Simulation summary

Task: estimate the r²SCAN+rVV10 result for Ge4P3 in R-3m, rhombohedral.
Answer: elastic stiffness C11 155 GPa, elastic stiffness C12 41.8 GPa, elastic stiffness C13 29.3 GPa, elastic stiffness C33 119 GPa, elastic stiffness C44 30.7 GPa and elastic stiffness C14 -4.0 GPa

Task: estimate the r²SCAN+U result for xenotime-type scandium arsenate (spin-unpolarized).
Answer: average volume per atom 11.5 Å^3/atom

Q: What does DFT-r2SCAN give for PmNpO4 (promethium neptunium oxide) in P4/mbm, tetragonal?
A: The minimum neptunium–oxygen bond distance d_min is 2.11 Å and the minimum promethium–oxygen bond distance d_min is 2.42 Å.

Task: estimate the DFT-r2SCAN result for Bi2ScGaO6 (bismuth scandium gallium oxide) in P21/c, monoclinic.
Answer: pressure coefficient of the band gap dE_g/dP 2.8 meV/GPa, calculated dE_g/d ln V -0.50 eV, calculated V(∂Eg^dir/∂V) -1.77 eV and hydrostatic bulk modulus 176 GPa

Task: estimate the DFT-r2SCAN result for Zr4Re2N in Fd-3m.
Answer: calculated E_gap 0.00 eV

Task: estimate the r²SCAN+U result for BaNdCo2O5 in P4/mmm.
Answer: DOS at EF 0.11 per eV per atom

Q: What does r²SCAN+rVV10 with HSE06 band edges give for Ba3MgNb2O9 (11-20)/ZnWO4 (110)?
A: The ΔEv (Ba3MgNb2O9 relative to ZnWO4) is 0.91 eV and the ΔEc (Ba3MgNb2O9 relative to ZnWO4) is 0.82 eV.

Task: estimate the DFT-r2SCAN result for the Ti-Ni-Ru-Zn compound TiNiRuZn in Pmmm, orthorhombic.
Answer: elastic stiffness C11 271 GPa, elastic stiffness C12 186 GPa, elastic stiffness C13 159 GPa, elastic stiffness C22 281 GPa, elastic stiffness C23 125 GPa and elastic stiffness C33 298 GPa

Q: What does HSE06+SOC give for n-type carriers in BaPtS2 (barium platinum sulfide) in Cmcm, orthorhombic?
A: The Seebeck coefficient at 900 K and a carrier concentration of 1e+18 cm⁻³ is -410 μV K⁻¹, the Seebeck coefficient at 900 K and a carrier concentration of 1e+19 cm⁻³ is -486 μV K⁻¹, the Seebeck coefficient at 900 K and a carrier concentration of 1e+20 cm⁻³ is -305 μV K⁻¹ and the Seebeck coefficient at 900 K and a carrier concentration of 1e+21 cm⁻³ is -138 μV K⁻¹.

Task: estimate the DFT-r2SCAN result for cobalt monogermanide in Pnma, orthorhombic.
Answer: minimum cobalt–germanium bond distance d_min 2.33 Å

Q: What does DFT-r2SCAN give for the Sc-Ta-Co-Zn compound ScTaCoZn in P4mm, tetragonal (remark: doubtful: the cells may be in different spin or electronic states, so their differences needn't come from the stated change)?
A: The density ρ is 9.177 g/cm3, the average nearest-neighbour interatomic distance is 2.671 Å, the lattice parameter a is 3.127 Å, the unit-cell parameter c is 6.483 Å and the ⟨dNN⟩ (Ta site, 13-fold coordination) is 2.828 Å.

Q: What does DFT-HSE06 give for Zr2SeS in Imma (remark: doubtful)?
A: The mixing enthalpy with respect to P4/nmm ZrS and P4/nmm ZrSe is 29.83 meV atom⁻¹.